| Compound | Space group | Functional | Incompressibility [GPa] |
|---|---|---|---|
| KBaMn4P4 | Cmmm | r²SCAN | 45 |
| Cu2TaGe | P4/mmm | r²SCAN | 177 |
| Al3PAs2 | Imm2 | PET-OMat-S (machine-learned potential) | 72 |
| La2PtAl6Ge4 | R-3m | r²SCAN | 84 |
| Ca3CrN3 | P63/m | r²SCAN | 76 |
| FeCoGe4 | Cmmm | r²SCAN | 118 |
| CuHg2AlSeS3 | Cm | PET-OMAD-S (machine-learned potential) | 67 |
| Pd6ZnAs | P4/mmm | r²SCAN | 171 |